First-principles data

Zr4SnC3 (P63/mmc)
functional: r2SCAN
energy above hull: 0.0 meV/atom
cohesive energy: 7.07 eV/atom
states at Fermi level: 0.29 per eV per atom
unenhanced Sommerfeld coefficient: 5.44 mJ/(mol K²)
density: 6.92 g/cm³
formation energy with spin-orbit coupling: -0.966 eV/atom

Pt3Ir3V2 (P-6m2)
functional: r2SCAN
energy above hull: 73 meV/atom
cohesive energy: 6.44 eV/atom
states at Fermi level: 0.69 per eV per atom
unenhanced Sommerfeld coefficient: 13.04 mJ/(mol K²)
density: 18.48 g/cm³
formation energy with spin-orbit coupling: -0.459 eV/atom

IrLa4AsS2 (P2/m)
functional: r2SCAN+rVV10
energy above hull: 64 meV/atom
cohesive energy: 6.05 eV/atom
states at Fermi level: 0.73 per eV per atom
unenhanced Sommerfeld coefficient: 13.68 mJ/(mol K²)
density: 6.82 g/cm³
formation energy with spin-orbit coupling: -1.820 eV/atom

YMg2P2 (P-3m1)
functional: r2SCAN
energy above hull: 77 meV/atom
cohesive energy: 3.95 eV/atom
states at Fermi level: 0.28 per eV per atom
unenhanced Sommerfeld coefficient: 3.35 mJ/(mol K²)
density: 3.24 g/cm³